Computed values

Holes in C18H15AgN4O4 (P-1) was studied in r2SCAN+SOC (remark: The holes are so heavy that they may hop rather than move in bands, which the calculation assumes), where its absolute Seebeck coefficient S(T = 300 K) at doping level N = 1e+18 cm⁻³ equals 697 uV/K, its absolute Seebeck coefficient S(T = 300 K) at doping level N = 1e+19 cm⁻³ equals 499 uV/K, its absolute Seebeck coefficient S(T = 300 K) at doping level N = 1e+20 cm⁻³ equals 300 uV/K and its absolute Seebeck coefficient S(T = 300 K) at doping level N = 1e+21 cm⁻³ equals 96 uV/K.
Positive charge carriers (holes) in magnesium aluminum oxide spinel (Fd-3m) was studied in HSE06+SOC, where its absolute Seebeck coefficient S(T = 300 K) at doping level N = 1e+18 cm⁻³ equals 812 uV/K, its absolute Seebeck coefficient S(T = 300 K) at doping level N = 1e+19 cm⁻³ equals 613 uV/K, its absolute Seebeck coefficient S(T = 300 K) at doping level N = 1e+20 cm⁻³ equals 415 uV/K and its absolute Seebeck coefficient S(T = 300 K) at doping level N = 1e+21 cm⁻³ equals 219 uV/K.